DFT results

crystal & space group & functional & result \\
\hline
MoCr$_{7}$ & I4/mmm & PBEsol & cell volume V (Z = 2) 187.5 Å³ \\
Au$_{14}$ZnIn & P4/mmm & r2SCAN & cell volume V 280.6 Å³; number of formula units Z 1; volume per atom 17.54 Å³ \\
MgIn2Te4 & P-42m & rev-vdW-DF2 & cell volume V (7 atoms) 248.7 Å³ \\
TiNiCuAl & P$\bar{6}$m2 & optB88-vdW & cell volume V 109.7 Å³; number of atoms in the cell 8 \\
InAlO$_{3}$ & R3c & SevenNet-l3i5 (machine-learned potential) & cell volume V (hexagonal axes) 316.8 Å³; number of atoms in the cell 30 \\
CaMgTe$_{2}$ & Cmcm & r2SCAN & cell volume V 514.7 Å³; number of atoms in the cell 16 \\
HfGePbO$_{6}$ & P2 & PET-OMAD-S+D3(BJ) (machine-learned potential) & cell volume V 192.7 Å³; number of atoms in the cell 9; volume per atom 21.41 Å³ \\
ErAgTe$_{2}$ & P3m1 & r2SCAN & cell volume V 125.7 Å³; number of atoms in the cell 4 \\
Sn & P6$_{3}$/mmc & PBE & cell volume V (8 atoms) 293.9 Å³ \\
wurtzite CdS & P63mc & Stillinger-Weber (force field) & cell volume V 99.33 Å³; number of atoms in the cell 4; volume per atom 24.83 Å³ \\
Li$_{2}$Mg$_{3}$Mn$_{2}$N$_{4}$ & Pmm2 & r2SCAN & cell volume V (11 atoms) 126.3 Å³ \\
cubic TiC & - & GFN1-xTB (tight binding) & cell volume V (Z = 4) 78.40 Å³; volume per atom 9.800 Å³ \\